{"formula": "Ag1 Cd1 Cu1 Si1 Te4", "sg": "I-4, No. 82", "xc": "DFT (r2SCAN)", "λ (r2SCAN, 0.1 holes/atom)": 0.42, "logarithmic average phonon frequency ω_log at 0.1 holes per atom in r2SCAN [meV]": 7.7, "anisotropic Tc at a doping of 0.1 holes per atom (r2SCAN) [K]": 0.4, "superconducting critical temperature Tc at a hole concentration of 0.1 per atom in r2SCAN [K]": 0.4}
{"formula": "Ag2 Cd1 S1 Sn1 Te3", "sg": "Cm, No. 8", "xc": "DFT (r2SCAN)", "λ (r2SCAN, 0.1 holes/atom)": 0.28, "logarithmic average phonon frequency ω_log at 0.1 holes per atom in r2SCAN [meV]": 6.4, "anisotropic Tc at a doping of 0.1 holes per atom (r2SCAN) [K]": 0.0, "superconducting critical temperature Tc at a hole concentration of 0.1 per atom in r2SCAN [K]": 0.0}